DFT results

crystal, space group, theory, result
YRu2Ga2C, P4/mmm, DFT-PBEsol, cell volume (6 atoms) 89.76 Å³; volume per atom 14.96 Å³
δ-Y2S3, -, HSEsol, cell volume V 694.2 Å³; number of formula units Z 6; volume per atom 23.14 Å³